[MACE-MPA-0 (machine-learned potential)] FeSb2O6 (space group P-31c): shear modulus (VRH average) = 77.40 GPa, VRH-averaged elastic modulus E = 201.1 GPa, largest normal-mode wavenumber at the simulation cell's Brillouin-zone center = 654.6 1/cm, relative energy vs. the P-31m ordering with 67% heteroatomic pairs = 57.33 meV/atom, isotropic Poisson ratio (VRH) = 0.299, longitudinal wave speed cL in a polycrystal = 6.579 km s⁻¹
[r2SCAN with HSE06 band edges] Mg2InPN4 (space group Pmn2_1), H(i) defect: transition level ε(-1/+1) measured from the VBM = 2.71 eV, transition level ε(-1/+1) measured down from the CBM = 0.50 eV
[DFT (PBEsol)] YbCo2Ga2 (space group I4/mmm), -3% biaxial strain in the (001) plane, other dimensions held: E_strained − E_unstrained = 20.92 meV/atom, mean in-plane stress σ∥ (positive = tensile) = -7.636 GPa
[DFT (r2SCAN)] Ag8Sn (space group I4/mmm): V/N = 17.9 A^3/atom
[r2SCAN+SOC] Mn(NH3)2Cl2 (space group C2/m): magnetic anisotropy constant K = 0.097 MJ/m³, MCA energy = 0.075 meV per magnetic atom
[DFT (r2SCAN)] GdB3O6 (space group C2/c): depth of the other spin channel's band edge below the valence band maximum = 0.10 eV, spin splitting between the conduction band edges = 1.57 eV
[DFT (r2SCAN)] Na2ZrS3 (space group C2/m): energy above the ground-state hull = 0.0 meV/atom, cohesive energy Ec = 4.50 eV per atom, calculated density = 3.07 g/cm3
[DFT (r2SCAN)] Cr2GeN (space group R-3m): d ln M/d ln V = 1.08, modulus of hydrostatic compression = 135 GPa
[DFT (r2SCAN)] LaAu4Al8Si (space group P4mm): interband part of Im ε(ω) at a photon energy of 3 eV = 15, interband part of Im ε(ω) at a photon energy of 5 eV = 7.1
[r2SCAN+D3(BJ)] AsSCl (space group P3m1): harmonic average of the effective mass of holes over crystal directions = 0.959 m0
[MACE-MPA-0 (machine-learned potential)] IrCoAl2 (space group Fm-3m): V/N = 12.8 A^3/atom
[DFT (PBEsol)] CrRh6Ag (space group P4/mmm): E_f = 0.04 eV per atom